DFT results

| Compound | Symmetry | Case | Theory | Remark | Result |
|---|---|---|---|---|---|
| triclinic ZnIn2Se2S2 | P1, No. 1 | Mg replacing In, 1a site (0.5, 0.49, 0.0), most favorable growth conditions for the defect | r2SCAN+rVV10 with HSE06 band edges | further charges may be stable | defect formation energy at the valence band maximum (q = +1) 2.15 eV; defect formation energy at the valence band maximum (q = 0) 1.47 eV; defect formation energy at the valence band maximum (q = -1) 1.93 eV |
| monoclinic LaV(PO4)2 | C2, No. 5 | for T = 600 K | r2SCAN+U | - | wavenumber below which vibrational modes carry 50% of the heat current 74 cm^-1; wavenumber below which vibrational modes carry 90% of the heat current 482 cm^-1 |